Simulation summary

At the r2SCAN+rVV10 level, K2MnS2 [Ibam, no. 72] shows a 3p-projected electron count per K site in the occupied bands of 6.0, an occupied K 3p band center relative to the valence band maximum of -13.71 eV, a 3d-projected electron count per Mn site in the occupied bands of 5.5, an occupied Mn 3d band center relative to the valence band maximum of -2.12 eV, a 3p-projected electron count per S site in the occupied bands of 5.2 and an occupied S 3p band center relative to the valence band maximum of -2.07 eV.

According to r2SCAN meta-GGA, KRhHfS3 [P2_1/m, no. 11] has a 3p-projected electron count per K site in the occupied bands of 6.0, a centroid of the occupied K 3p PDOS (EF = 0) of -14.45 eV, a 4d-projected electron count per Rh site in the occupied bands of 8.1, a centroid of the occupied Rh 4d PDOS (EF = 0) of -2.82 eV, a 5d-projected electron count per Hf site in the occupied bands of 2.7 and a 3p-projected electron count per S site in the occupied bands of 4.7.